Computed values

| Compound | Symmetry | Method | Heat of formation [eV atom⁻¹] | expt. |
|---|---|---|---|---|
| ordered Ga₀.₅Sc₀.₅N | No. 164 | r2SCAN+rVV10 | -1.25 | - |
| TiC | No. 194 | r2SCAN meta-GGA | -0.75 | TiC (Fm-3m): formation enthalpy -184.5 kJ/mol (298 K) |